Co1 In1 O5 Te1 [P2₁/m] by r2SCAN+U+rVV10 → calculated bandgap energy 2.04 eV
chalcophanite (ZnMn₃O₇·3H₂O) by HSE06 → max abs(m) in Mn atomic spheres 2.62 μB
In2 S1 Se2 [C2/m] by r2SCAN + spin-orbit coupling → intrinsic conductivity per unit relaxation time (σ/τ) at T = 900 K 0.00053 ×10¹⁸ per Ω m s
Ir6 Mn1 W1 [P4/mmm] by r2SCAN → free-carrier plasma frequency 5.37 eV, rms Fermi velocity ⟨v_F²⟩^(1/2) 5.30 ×10⁵ m/s, λ × ρ0 10.1 ×10⁻¹⁶ Ω m², smallest principal plasma frequency 4.76 eV, ħω_p (max) 5.65 eV, ρ0λ along the best axis 9.25 ×10⁻¹⁶ Ω m²
AgCd2InS4 [I-42m], (110) surface, ending in AgInS2 over Cd2S2, from the bulk band edges by HSE06 → surface electron affinity 4.65 eV
La1 Ni1 Rh1 Sn2 [P4/nmm], -3% (001) biaxial strain by PBEsol → mean atomic volume 19.8 Å³/atom
O12 S3 Zn1 Zr1 [R3c], valence-band holes by r2SCAN + spin-orbit coupling (remark: The holes are so heavy that they may hop rather than move in bands, which the calculation assumes) → thermopower at 600 K for a doping level of 1e+18 cm⁻³ 790 μV/K, thermopower at 600 K for a doping level of 1e+19 cm⁻³ 592 μV/K, thermopower at 600 K for a doping level of 1e+20 cm⁻³ 393 μV/K, thermopower at 600 K for a doping level of 1e+21 cm⁻³ 192 μV/K
calcium fluoride (CaF₂) [Pnma], substitutional Y impurity at the Ca site, under the most favorable growth conditions for the defect by r2SCAN with HSE06 band edges → defect formation energy with EF halfway between the VBM and CBM -2.41 eV
Ga2 Y1 Zr2 [P4/mbm] by r2SCAN → Fermi-level DOS projected onto Y 4d orbitals (per eV per Y atom) 1.05, Fermi-level DOS projected onto Zr 4d orbitals (per eV per Zr atom) 1.13, Fermi-level DOS projected onto Ga 4s orbitals (per eV per Ga atom) 0.007, Fermi-level DOS projected onto Ga 4p orbitals (per eV per Ga atom) 0.18
C4 Si1 Ti2 W1 [P3m1], substitutional Mo impurity at the W site, site fraction 1/4 by r2SCAN → N(E) within ~0.4 eV of EF 0.326 states/eV per atom
La12Ge6C [R-3] by r2SCAN → mean atomic volume 30.9 Å³/atom
Al1 Ba2 Bi1 Te5 [Cmc2₁] by HSE06 → calculated smallest valence-to-conduction band separation at the same k-point 1.89 eV, calculated band gap with SOC 1.34 eV, calculated lowest direct energy gap with spin–orbit effects 1.42 eV
Cr1 O7 P2 Zn1 [P-1] by HSE06 → max abs(m) in Cr atomic spheres 3.12 μB
KNa4Cu3F12 [Im-3] by r2SCAN → Fermi-level DOS projected onto Cu 3d orbitals (per eV per Cu atom) 2.33, Fermi-level DOS projected onto F 2p orbitals (per eV per F atom) 0.66
Al1 Cu1 Mg1 [Cmcm] by r2SCAN → color coordinate L* 86, CIE a* 1, CIELAB b* (+ yellow, − blue) -3, metric chroma C*ab 3
RbPu2F8 [C2/m] by r2SCAN+U → free-carrier plasma frequency 0.21 eV, rms Fermi velocity ⟨v_F²⟩^(1/2) 0.19 ×10⁵ m/s, λ × ρ0 220 ×10⁻¹⁶ Ω m², smallest principal plasma frequency 0.15 eV, ħω_p (max) 0.27 eV, ρ0λ along the best axis 147 ×10⁻¹⁶ Ω m²
orthorhombic CaZrO₃(100)/cubic BaSnO₃(110) junction, coincidence cell 3 by r2SCAN+rVV10 with HSE06 band edges → valence band offset ΔEv (positive if lower in BaSnO₃) -0.0511 eV, conduction band offset ΔEc (positive if lower in BaSnO₃) 3.00 eV
Ni3B [I-4] by SevenNet-0 (machine-learned potential) → C44 66.43 GPa, νH 0.392
Bi2 O7 Te2 [C2/m] by r2SCAN → rigidity modulus 20.6 GPa, Young modulus 51.6 GPa, negative ratio of transverse to axial strain 0.25, D_calc 7.04 g cm⁻³, bulk modulus under hydrostatic loading 27.0 GPa, AU 3.7
film of cubic Pb(100) on rhombohedral BaTiF₆(11-20) by r2SCAN+rVV10 (remark: this method failed a lab check: work of separation) → work of separation 0.272 J m-2
As1 Au1 Cu2 Te4 [I-42m], (211) slab by r2SCAN+rVV10 → E_surf 0.41 J m-2
Hf1 Li2 S3 [C2/m] by r2SCAN → energy above the convex hull 0.0 meV atom⁻¹, cohesion energy 4.80 eV/atom, D_calc 4.49 g cm⁻³, energy of formation including the spin-orbit interaction -1.737 eV/atom
Li5SbO5 [C2/m] by derived from HSE06, and from the study of self-trapping (r2SCAN+rVV10, with the carrier's self-interaction removed), with any spin-orbit correction → calculated Eg (incl. any SOC shift) − small electron polaron level depth 3.61 eV
ordered In₀.₇₅Ga₀.₂₅P [P-43m], substitutional Eu impurity at the In site by r2SCAN with HSE06 band edges → spectral width of the emission at room temperature (h⁺ capture, initial q = -1) 0.27 eV
Ge2 Ru1 Sc1 [Pbam], (110) slab, terminated by 2 Ge, with 2 Sc and ScRu₂Ge₄ beneath by r2SCAN → work function Φ 3.97 eV
RbTl2VBr8 [P2/m] by r2SCAN+rVV10 → energy above the convex hull 79 meV atom⁻¹, cohesion energy 2.88 eV/atom, D_calc 5.11 g cm⁻³, energy of formation including the spin-orbit interaction -1.001 eV/atom
ordered In₀.₇₅Ga₀.₂₅Sb [P-43m], In diffusion via vacancies, ion charge: 3, path: the easiest by r2SCAN+rVV10 on a learned potential's paths → migration energy barrier 1.38 eV
Hg2 Mg3 S8 Zn3 [P3m1] by r2SCAN → electron band mass 0.20 m₀
In1 O7 Ti2 Y1 [Imma] by HSE06 → calculated Eg^dir 3.128 eV
calcium nitride chloride (Ca₂NCl) [R-3m] by r2SCAN → mean atomic volume 18.9 Å³/atom
C₆H₄O₄N₂·H₂O [P-1] by DD-RSH-CAM → offset of the lowest direct gap above the band gap calculated with DD-RSH-CAM 0.03 eV
As1 Au1 Rb2 S4 [P2₁/m] by r2SCAN+rVV10 → electron band mass 0.48 m₀